DFT results

V5Ge (space group P4_2/mmc) | r²SCAN+rVV10 | volume of the unit cell 316.8 Å³ | number of atoms in the cell 24 | volume per atom 13.20 Å³
2H-YCuO2 (space group P6_3/mmc) | r²SCAN+U | conventional cell volume (8 atoms) 122.8 Å³
ZrNb2Mo3N6 (space group P3m1) | r²SCAN | conventional cell volume (12 atoms) 127.6 Å³
AcOI (space group P4/nmm) | r²SCAN+rVV10 | volume of the unit cell 167.0 Å³ | number of atoms in the cell 6
MnNiAs (space group P6_3mc) | PBE | cell volume (Z = 4) 175.1 Å³
Sc3IrZn2 (space group Cmmm) | r²SCAN | unit-cell volume (Z = 2) 212.9 Å³
Ge5Si3 (space group Pm) | PBEsol | volume of the unit cell 172.7 Å³ | number of formula units Z 1
InGaAs2 (space group R-3m) | PBEsol | volume of the conventional unit cell (hexagonal axes) 618.7 Å³ | number of atoms in the cell 24
Y2Ni2Te (space group P-6m2) | HSE06 | unit-cell volume (Z = 1) 111.2 Å³
RuCo6 (space group C2/m) | PBEsol | unit cell volume 151.4 Å³ | number of formula units Z 2
V3W (space group Fm-3m) | PBEsol | unit-cell volume 217.4 Å³ | number of atoms in the cell 16
Li2USe3 (space group C2/m) | PBEsol | conventional cell volume 515.4 Å³ | number of atoms in the cell 24